At the r²SCAN level, Ca$_{4}$MgCu (F-43m) shows a shear modulus of 11.6 GPa, a Young's modulus of 30.3 GPa, a Poisson ratio of 0.31, a density of 2.13 g/cm³, a hydrostatic bulk modulus of 26.4 GPa and a universal anisotropy index of 0.00. According to r²SCAN, NaIF$_{6}$ (Fm-3m) has a shear modulus of 9.8 GPa and a Young's modulus of 25.9 GPa. At the r²SCAN level, tetragonal ZrOS shows a shear modulus of 93.2 GPa, a Young's modulus of 238 GPa, a Poisson ratio of 0.28, a density of 5.60 g/cm³, a hydrostatic bulk modulus of 179 GPa and a universal anisotropy index of 0.05. Experiment gives ZrOS (cubic, P213) a density of 4.87 g/cm³. According to r²SCAN, CaPdTe (P6$_{3}$/mmc) has a shear modulus of 21.8 GPa, a Young's modulus of 58.8 GPa, a Poisson ratio of 0.35, a density of 6.29 g/cm³, a hydrostatic bulk modulus of 56.9 GPa and a universal anisotropy index of 0.97. At the r²SCAN level, Ti$_{2}$Cr$_{2}$AlC$_{3}$ MAX phase shows a shear modulus of 142 GPa and a Young's modulus of 339 GPa. According to r2SCAN+rVV10, Y$_{6}$PtTe$_{2}$ (P-62m) has a shear modulus of 32.6 GPa, a Young's modulus of 84.0 GPa, a Poisson ratio of 0.29, a density of 6.74 g/cm³, a hydrostatic bulk modulus of 66.1 GPa and a universal anisotropy index of 0.94. At the r²SCAN level, Y$_{4}$PdAg (F-43m) shows a shear modulus of 25.6 GPa, a Young's modulus of 67.3 GPa, a Poisson ratio of 0.31, a density of 6.05 g/cm³, a hydrostatic bulk modulus of 60.4 GPa and a universal anisotropy index of 0.01. At the r2SCAN+U level, Cu$_{2}$Mn$_{3}$O$_{8}$ (C2/m) shows a shear modulus of 75 GPa and a Young's modulus of 195 GPa.